compound & space group & case & functional & net magnetization [μB/atom] \\
\hline
Pt-Hg-Cd compound Pt2HgCd & P4/mmm & - & r²SCAN & 0.0 \\
FeIr2Pt & I-4m2 & (100) surface, 3.8 Å film & PBEsol & 0.9 \\